Computed values

monoclinic MgNi3Al9 (#12) was studied in r2SCAN, where its elastic constant C11 equals 221 GPa, its elastic constant C12 equals 61.9 GPa, its elastic constant C13 equals 67.0 GPa, its elastic constant C22 equals 210 GPa, its elastic constant C23 equals 73.0 GPa and its elastic constant C33 equals 222 GPa. Within PBE0, interstitial Li next to substitutional Li on the Ga site in β-Ga2O3 (#12) is found to have an E_bind for (Li_Ga–Li_i)⁺ from Li_Ga⁰ + Li_i⁺ (energy released on pairing) of 0.81 eV, an E_bind for (Li_Ga–Li_i)⁰ from Li_Ga⁻ + Li_i⁺ (energy released on pairing) of 1.17 eV and an E_bind for (Li_Ga–Li_i)⁻ from Li_Ga²⁻ + Li_i⁺ (energy released on pairing) of 1.77 eV. orthorhombic Sc5Sn (#65) was studied in r2SCAN, where its N(EF) equals 0.79 per eV per atom. tetragonal CdRuNi2C (#123) was studied in MACE-MPA-0 (machine-learned potential), where its lowest zone-center optical phonon frequency (negative if imaginary) equals 77.49 1/cm. tetragonal CaNb4O6 (#123) was studied in r2SCAN, where its Drude plasma energy ħΩ_p equals 3.39 eV, its root-mean-square Fermi velocity equals 5.22 ×10⁵ m/s, its product of resistivity and mean free path equals 23.0 ×10⁻¹⁶ Ω m², its min. plasma freq. equals 3.19 eV, its maximum plasma frequency equals 3.48 eV and its resistivity–mean free path product along the best axis equals 22.8 ×10⁻¹⁶ Ω m². triclinic C10H8MnN14 (#2) was studied in r²SCAN+rVV10, where its band gap pressure coefficient equals -103 meV/GPa, its computed bandgap volume deformation potential αV equals 1.47 eV, its computed aV (lowest direct gap) equals 1.54 eV, its d ln μ/d ln V of the magnetic moment μ equals -0.03 and its B equals 14.2 GPa. monoclinic RbVO2(SO4)·3H2O (#4) was studied in r2SCAN, where its elastic constant C44 equals 12.8 GPa, its elastic constant C55 equals 17.5 GPa, its elastic constant C66 equals 17.7 GPa, its elastic constant C15 equals -5.3 GPa, its elastic constant C25 equals -2.3 GPa and its elastic constant C35 equals 4.0 GPa. In the lab, AuZn (CsCl type, Pm-3m) shows a band gap of 0 eV (a metal, no gap). Within HSE06, AuZn (P213) is found to have a computed E_gap of 0.00 eV. Within HSE06, monoclinic RbMnW2O8 (#12) is found to have a max abs(m) in Mn atomic spheres of 3.30 μ_B. monoclinic CI4 (#15) was studied in PET-OMat-S+D3(BJ) (machine-learned potential), where its atomic volume equals 36.7 Å³ per atom. monoclinic CsTi2Cl7 (#13) was studied in r²SCAN+U+rVV10, where its DOS effective mass md* of the conduction band equals 7.3 m_0, its CB effective density of states at 300 K equals 4.9e+20 cm^-3, its energy distance to the next-lowest conduction band with the same spin orientation equals 0.00 eV, its valence-band density-of-states effective mass equals 21 m_0, its Nv at 300 K equals 2.4e+21 cm^-3 and its energy offset ΔE to the next same-spin valence band equals 0.00 eV. The (110) surface of cubic HfRh3B (#221) (half a plane of Rh termination above HfRhB) was studied in r2SCAN, where its direction-averaged surface stress (tensile positive) equals 1.4 N/m.